Calculated properties

HSE06 hybrid DFT run on trigonal AgNi2S3 [P-3m1] finished: calculated energy band gap = 0.3 eV
DFT-LDA run on Rh2CuGe [Fm-3m] finished: near-Fermi-level density of states (DOS, window half-width ≈ 0.2 eV) = 0.376 states/eV per atom, Fermi-surface average of v_F = 5.316 10⁵ m/s
HSE06 hybrid DFT run on tetragonal InTi2W [P4/mmm] (remark: without LO-TO splitting) finished: highest phonon wavenumber at q = 0 (without LO–TO splitting) = 305 cm-1
r2SCAN meta-GGA run on Ta2NbRh3 [Pmma] finished: Bader partial charge averaged over Ta sites = 1.09 e, Bader partial charge averaged over Nb sites = 1.08 e, Bader partial charge averaged over Rh sites = -1.08 e
r2SCAN meta-GGA run on BaCuO2 [Cmmm] finished: lowest zone-center optical phonon frequency (negative if imaginary) = 67.64 cm-1
r²SCAN+rVV10 run on a-Te-Ge-Si-Se (29 at.% Ge, 24 at.% Si and 16 at.% Se, balance Te) (remark: a learned potential made the glass; its conductivities tend to be high) finished: minimum thermal conductivity κ_min at 300 K from the Cahill model = 0.38 W m-1 K-1, glass-limit thermal conductivity from Cahill's formula for T ≫ Θ_D = 0.39 W m-1 K-1, v_L = 3.04 km s⁻¹, transverse sound velocity v_t = 1.74 km s⁻¹
r²SCAN+rVV10 run on Ti3C2Cl2/1L ZrS2 junction finished: W_ad (unrelaxed) = 0.246 J/m2, height of the monolayer above the substrate surface = 3.302 Å, work function Φ of the contact = 4.545 eV, E_vac(with sheet) − E_vac(without sheet) = 0.770 eV
r²SCAN+rVV10 with HSE06 band edges run on rock-salt PbTe, Te interstitial (Te_i), defect formation energy minimized over growth conditions (remark: further charges may be stable) finished: formation energy in the +2 charge state with the Fermi level at the valence band maximum = 1.75 eV, formation energy in the +1 charge state with the Fermi level at the valence band maximum = 1.96 eV, formation energy in the 0 charge state with the Fermi level at the valence band maximum = 2.13 eV, formation energy in the -2 charge state with the Fermi level at the valence band maximum = 4.64 eV